According to GGA-PBE, Au$_{2}$CuY$_{3}$ [P$\bar{3}$m1] has a formation energy of -0.67 eV/atom.
At the r²SCAN level, GdRuB4 [Cmmm] shows a formation energy of -0.64 eV/atom.
According to r²SCAN, Be$_{2}$GdScSi$_{2}$ [P$\bar{6}$m2] has a formation energy of -0.64 eV/atom.
According to GGA-PBE, Ge$_{2}$HfV [P4/mmm] (remark: not the ground state) has a formation energy of -0.14 eV/atom.
According to r²SCAN+rVV10, Cs$_{2}$I$_{5}$Li$_{2}$Na [C2/m] has a formation energy of -1.57 eV/atom.
According to r²SCAN+rVV10, K$_{3}$S$_{4}$Ta [I$\bar{4}$3m] has a formation energy of -1.45 eV/atom.
At the r²SCANh level, Mg7Al2O10 [P2/m] shows a formation energy of -3.07 eV/atom.
At the r²SCAN level, Li5MnN4 [P-42m] shows a formation energy of -0.35 eV/atom.
According to r²SCAN, Au$_{4}$CsCu$_{3}$Mn [Cm] has a formation energy of -0.11 eV/atom.
At the r²SCAN level, Al$_{4}$MgSc [F$\bar{4}$3m] shows a formation energy of -0.24 eV/atom.
At the r²SCAN level, Ag$_{2}$CaMg [P4/mmm] shows a formation energy of -0.23 eV/atom.
According to r²SCAN+U, CeMoO3 [Pnma] has a formation energy of -2.94 eV/atom.
At the r²SCAN level, KBaOs4P4 [Cmmm] shows a formation energy of -0.65 eV/atom.
According to HSE, Cu$_{3}$LiS$_{2}$ [P$\bar{4}$m2] has a formation energy of -0.56 eV/atom.
At the r²SCAN level, Ca$_{2}$H$_{6}$NaRe [P2$_{1}$/c] shows a formation energy of -0.48 eV/atom.
At the r²SCAN level, CsN$_{3}$S$_{3}$ [R3m] shows a formation energy of 0.14 eV/atom.